Calculated properties

When Sn6GaSr2 in Amm2 is calculated with r2SCAN, the free-carrier plasma frequency is 4.16 eV, the rms Fermi velocity ⟨v_F²⟩^(1/2) is 8.07 ×10⁵ m/s, the ρ0 × λ is 24.7 ×10⁻¹⁶ Ω m², the ωp,min is 2.23 eV, the maximum plasma frequency is 5.04 eV and the resistivity × MFP along the best axis is 18.0 ×10⁻¹⁶ Ω m². We ran r2SCAN on Pd6Sr2As3 in P-62m and found that its size of the As NMR quadrupolar coupling CQ is 24.2 MHz and its maximum arsenic nuclear quadrupole resonance (NQR) frequency is 12.1 MHz. We ran r2SCAN+rVV10 on a-In16Ge18Se37S29 (at.%) (remark: a learned potential made the glass; this method failed its lab check; its conductivities tend to be low) and found that its Allen-Feldman thermal conductivity at 600 K is 0.175 W m-1 K-1. When the Ga self-interstitial in monoclinic AlGaO3 is calculated with HSE06, the transition level ε(+3/+1) measured from the VBM is 3.39 eV and the transition level ε(+3/+1) measured down from the CBM is 1.80 eV. We ran r2SCAN+U on NaCd2MoF8 in Cmmm and found that its me* (DOS) is 0.36 m₀, its NC (300 K) is 5.3e+18 cm⁻³, its energy separation to the next conduction band of the same spin is 2.14 eV, its separation between the spin-up and spin-down conduction band minima is 0.14 eV, its hole effective mass mp* is 13 m₀ and its valence-band density-of-states effective mass is 12 m₀. We ran r2SCAN on Zr6ON2 in P42/mnm (slab: large) and found that its DFT-r2SCAN adsorption energy of atomic hydrogen is -1.318 eV. We ran SevenNet-0 (machine-learned potential) on a neutral Al-on-Ta antisite (site 3 of 3) in Ta3CrAl2C2 in P3m1 (32-atom cell, from the pure elements) and found that its defect formation energy is 1.48 eV. We ran r2SCAN+rVV10 on Ge2SSe in Pmn21 (+1.6% biaxial strain in the (010) plane, other dimensions held) and found that its CBM effective mass is 0.31 m₀. When Ce2EuSi2S8 in Cc is calculated with r2SCAN, the mean Ce Bader volume is 20.9 Å3, the mean Eu Bader volume is 21.1 Å3, the mean Si Bader volume is 5.4 Å3 and the mean S Bader volume is 30.5 Å3. When Pt2Pd5Ni5 in C2/m is calculated with r2SCAN, the free-carrier plasma frequency is 5.08 eV, the rms Fermi velocity ⟨v_F²⟩^(1/2) is 3.57 ×10⁵ m/s, the ρ0 × λ is 9.18 ×10⁻¹⁶ Ω m², the ωp,min is 4.88 eV, the maximum plasma frequency is 5.32 eV and the resistivity × MFP along the best axis is 8.91 ×10⁻¹⁶ Ω m². We ran r2SCAN shifted to the HSE06 gap on Na5OsO4N in Cmcm and found that its computed absorption onset relative to the band gap is 0.25 eV, its optical absorption edge at 10 μm⁻¹ (direct transitions only) is 5.16 eV, its α_direct at λ = 589 nm is 0.00 per μm and its photovoltaic efficiency limit of a 0.5 μm film from direct optical transitions is 7.1 %. When electrons in rock-salt PbTe in Fm-3m is calculated with HSE06 with spin–orbit coupling, the highest power factor normalised by the relaxation time at room temperature is 5.1 ×10¹⁰ W/(m K² s), the highest power factor normalised by the relaxation time at 600 K is 21 ×10¹⁰ W/(m K² s) and the highest power factor normalised by the relaxation time at 900 K is 50 ×10¹⁰ W/(m K² s). When magnesium indium selenide (MgIn2Se4) in I-42m (+0.8% (110) biaxial strain) is calculated with HSE06, the lowest optical-branch frequency at the BZ center (negative for an imaginary mode) is 65.60 1/cm. We ran r2SCAN+rVV10 on TcZn2Br8 in C2/m and found that its b-axis hole effective mass is 1.1 m₀, its effective hole mass 17° away from the [101] direction is 5.4 m₀ and its effective hole mass 23° away from the [10−1] direction is 9.2 m₀. We ran MS1 on Li2NaSe8S in Imm2 (remark: doubtful: it includes the strain energy of another functional's geometry) and found that its formation enthalpy is -0.38 eV atom⁻¹. When Cu2YLaS4 in P-3m1 is calculated with PBEsol (remark: without LO-TO splitting), the highest-frequency Γ mode without LO–TO splitting is 442 1/cm. We ran r2SCAN+U shifted to the HSE06 gap on CoYF6 in C2 and found that its index of refraction at 589 nm along a principal axis tilted 16° from a is 1.53, its 589 nm refractive index along an indicatrix axis inclined at 18° to b is 1.55 and its refractive index (589 nm, 24° from c) is 1.57. We ran a dielectric-dependent hybrid with spin–orbit coupling on β-Al1.5Ga0.5O3/β-Al0.75Ga1.25O3 on β-Al0.5Ga1.5O3(−201) and found that its Ec(β-Al0.75Ga1.25O3) - Ec(β-Al1.5Ga0.5O3) is -0.643 eV, its computed energy gap of β-Al1.5Ga0.5O3 is 6.791 eV and its computed energy gap of β-Al0.75Ga1.25O3 is 5.886 eV. We ran r2SCAN+rVV10 on P-43m Cu3VS4(100) on Pm-3m K3OI(100) and found that its d_min (film–substrate) is 1.80 Å. When Ni3Fe2MgSb3 in P63mc is calculated with r2SCAN, the bulk elastic modulus is 86 GPa. When Bi2STeCl2 in P3m1 (+2% [0001] uniaxial strain) is calculated with LDA (remark: without LO-TO splitting), the highest-frequency Γ mode without LO–TO splitting is 256 1/cm. We ran r2SCAN on IrTi3N in Imma and found that its unscreened free-carrier plasma energy ħω_p is 3.14 eV, its smallest eigenvalue of the unscreened plasma frequency tensor is 2.82 eV, its lowest volume plasmon energy Ep is 12.93 eV, its total solar absorptance of an opaque surface is 47 %, its daylight transmittance of a 10 nm film is 31 % and its hyperbolic bandwidth is 0.00 eV. We ran r2SCAN+U on Fe2P2O7 in P21/c (at 300 K) and found that its 50% quantile of the κL-weighted phonon frequency distribution for a 100 nm grain size is 110 1/cm and its 90% quantile of the κL-weighted phonon frequency distribution for a 100 nm grain size is 314 1/cm. We ran r2SCAN+rVV10 on RuAg3Cl8 in C222 and found that its Ag 4d partial density of states at the Fermi level per eV per Ag atom is 0.41, its Ru 4d partial density of states at the Fermi level per eV per Ru atom is 1.28 and its Cl 3p partial density of states at the Fermi level per eV per Cl atom is 0.28.